Simulation summary

Task: estimate the DD-PBE0 result for AlFBrI (space group R3m) (on the lattice of ScFBrI).
Answer: calculated smallest direct gap 2.726 eV

Q: What does HSE give for Sr2ScSbO6 (space group C2/m)?
A: The calculated smallest direct gap is 5.682 eV.